First-principles data

* TiNb2O7 in Cm: r2SCAN (remark: has imaginary modes) wavenumber of the most imaginary phonon mode -395 1/cm, maximum phonon frequency 1038 1/cm
* HgAg2SiSe4 in No. 121: r²SCAN+rVV10 (remark: has imaginary modes) wavenumber of the most imaginary phonon mode -13 1/cm, maximum phonon frequency 425 1/cm, ω_LO,max at Γ 419 1/cm
* W2CuYBa4O12 in No. 123: r2SCAN (remark: has imaginary modes) wavenumber of the most imaginary phonon mode -81 1/cm
* Ba2Tb2Cu2Ti2O11 in P4/mmm: r2SCAN (remark: has imaginary modes) wavenumber of the most imaginary phonon mode -204 1/cm, maximum phonon frequency 865 1/cm, ω_LO,max at Γ 785 1/cm